Calculated properties

TlSrPO4 (space group P21/m)
functional: r2SCAN+rVV10 shifted to the HSE06 gap
refractive index at long wavelengths: 1.78
electronic permittivity: 3.17
refractive index at 589 nm: 1.81
birefringence at long wavelengths: 0.032
birefringence at 589 nm: 0.036
Abbe number: 36

cubic Fe(110) on tetragonal CdSnAs2(110)
functional: r2SCAN+rVV10 with HSE06 band edges
remark: this method failed a lab check: a barrier's change between two metals on one substrate
electron barrier: -0.46 eV
hole barrier: 0.65 eV

KLa2TaO6 (space group R3, No. 146), Ba substitutional on K, on 1 of 4 sublattice sites
functional: LDA
remark: doubtful: the moment doesn't fit the electron count, so bands are partly filled on this k-mesh
net spin moment of the cell: 0.707 μB
largest spin moment on one atom: 0.233 μB

CuAuF4 (space group P-1, No. 2), at T = 300 K
functional: r²SCAN
lattice thermal conductivity: 1.5 W/(m K)
isotopically pure lattice thermal conductivity: 1.5 W/(m K)
lattice thermal conductivity in 100 nm grains: 1.3 W/(m K)
lattice thermal diffusivity: 0.58 mm²/s
isochoric heat capacity: 2.60 MJ/(m³ K)
heat capacity weighted anharmonic linewidth percent of frequency: 4.8